First-principles data

hexagonal Y2O2S (space group P-3m1) by r2SCAN -> dω_max/dP 3.0 cm-1/GPa, Grueneisen coefficient of the highest-lying vibrational mode 0.80, lowest mode Grüneisen parameter γi, excluding modes below 50 cm-1 0.76, B0 127 GPa
SrPmAgTe3 (space group P21/m) by r2SCAN+rVV10 (remark: 4f levels left out) -> calculated minimum direct band gap 0.87 eV, bandgap calculated with spin–orbit coupling (SOC) 0.63 eV, calculated Eg^dir (with SOC) 0.72 eV
Sr2AgSn (space group P4/mmm) by r2SCAN -> principal EFG component Vzz at the Sn site 17.9 ×10²¹ V/m², Sn quadrupolar asymmetry parameter ηQ 0.00
Ba23Sr6ZnO30 (space group P1), compare: mixture by RPBE against the same mixture relaxed again -> RPBE formation energy with respect to the mixture of competing phases 25 meV per atom
SrPtBr6 (space group R-3), on the lattice of SrNiBr6 by TPSS -> calculated Eg^dir 1.555 eV
Mg2PN3 (space group Cmc21) by HSE06+BSE -> binding energy of the lowest zero-momentum exciton 0.579 eV, n at 589 nm including e–h interaction 2.112
Rb3Ce2ScSe6 (space group C2/m) by r2SCAN+rVV10 -> electron mass 16° off the [101] direction 1.0 m_0, electron effective mass along b 1.0 m_0, electron mass 9° off the [10−1] direction 1.2 m_0
WNi4 on O-terminated diamond(001) by r2SCAN -> specific interface energy γi -0.96 J/m2
Ni2CuZn5 (space group I4/mmm) by r2SCAN -> CIELAB lightness L* 72, a* 0.00, CIELAB b* -12, CIELAB chroma C* 12
TeSeO4 (space group Cc), O-site vacancy (V(O)), site 4a at 0.5 0.25 0.82, in the growth that favours it most by r2SCAN with HSE06 band edges -> defect formation energy at mid-gap 1.13 eV
Pr2SiO4(CN2) (space group P-1), at 300 K by r2SCAN -> a-axis phonon thermal conductivity κph 2.7 W/m·K, lattice thermal conductivity along [010] 2.7 W/m·K, lattice thermal conductivity along the c axis 2.2 W/m·K
ordered BaSe0.5S0.5 (space group Pmmn) by r2SCAN+rVV10 -> upper limit of the phonon spectrum 240 cm-1, zone-center wavenumber νLO of the highest longitudinal mode 240 cm-1, arithmetic mean of the phonon frequencies 115 cm-1, Debye temperature ΘD based on the mean phonon frequency ⟨ω⟩ 221 K, max. phononic bandgap width 0 cm-1, E_ZPE 21.4 meV per atom
Y2TaPt4Si3 (space group P-4m2) by r2SCAN -> minimum platinum–silicon bond distance d_min 2.35 angstrom, minimum tantalum–platinum bond distance d_min 2.54 angstrom, minimum yttrium–silicon bond distance d_min 3.12 angstrom
Au2AgSi (space group R-3m) by MACE-MPA-0 (machine-learned potential) (remark: doubtful: it relaxed to a cell whose proportions differ from the given one's by over 8%) -> compression modulus 76 GPa
Bi6ZrO8(PO4)2 (space group C2) by r2SCAN -> distance to the convex hull 0.0 meV per atom, cohesive energy per atom 4.85 eV/atom, D_calc 7.73 g cm⁻³, formation energy per atom including spin-orbit coupling -1.876 eV/atom
TaVB4 (space group Immm) by r2SCAN -> Ta 5d PDOS at EF (states/eV/Ta atom) 0.33, V 3d PDOS at EF (states/eV/V atom) 0.90, B 2p PDOS at EF (states/eV/B atom) 0.064
In7Sb (space group Fm-3m) by r2SCAN -> principal EFG component Vzz at the Sb site 0.00 ×10²¹ V/m²
MnFeF5 (space group C2/c) by r2SCAN+U -> volume 13.2 A^3/atom
Y8As3S4 (space group C2/m) by r2SCAN -> formation energy from the elements -1.94 eV/atom
CdTe(100) covered by Ba2PCl(10-14) by r2SCAN+rVV10 with HSE06 band edges -> hole barrier from Ba2PCl into CdTe -0.41 eV, electron barrier from CdTe into Ba2PCl 0.12 eV
CaBiTe3 (space group C2/m) by r2SCAN -> average distance from the Te site to its first coordination shell 3.203 angstrom
K6Si2O7 (space group P21/c), C on O's site, site 2a at 0 0 0 by r2SCAN with HSE06 band edges -> (-1/-2) CTL above the VBM 4.99 eV
C9H10N2OS (space group P21) by r2SCAN+rVV10 -> average QTAIM charge of C 0.14 e, average QTAIM charge of H 0.10 e, average QTAIM charge of O -1.36 e, average QTAIM charge of N -1.32 e, average QTAIM charge of S 1.66 e
CuAu-ordered In0.5Al0.5As by r2SCAN+rVV10 with HSE06 band edges -> p-type pinning energy E_pin(p) − E_VBM -0.42 eV, n-type pinning energy below the conduction band minimum -0.43 eV